| Crystal | Theory | Remark | Mean Born effective charge (BEC) on arsenic atoms [e] | Mean Born effective charge (BEC) on germanium atoms [e] | Mean Born effective charge (BEC) on antimony atoms [e] | Mean Born effective charge (BEC) on selenium atoms [e] |
|---|---|---|---|---|---|---|
| amorphous Se-Ge-As-Sb (23 at.% Ge, 18 at.% As and 18 at.% Sb, balance Se) | r2SCAN+rVV10 | a learned potential made the glass | -0.28 | 2.07 | 1.92 | -1.88 |